We ran phonons at Γ and the response to a field (r²SCAN) on Sn3As3P [I213] (temperature: 900, bands: hse06, carriers: holes, doping: 19) and found that its static permittivity, as AMSET was given it is 16.5 and its polar phonon's effective energy is 26 meV.

We ran phonons at Γ and the response to a field (r²SCAN+rVV10) on zinc-blende gallium phosphide [F-43m] and found that its static permittivity, as AMSET was given it is 11.3 and its polar phonon's effective energy is 50 meV.

We ran phonons at Γ and the response to a field (r²SCAN+rVV10) on Mo3Sb5Te2 [I4/mmm] (temperature: 600, bands: hse06, carriers: holes, doping: 19) and found that its static permittivity, as AMSET was given it is 33.0 and its polar phonon's effective energy is 29 meV.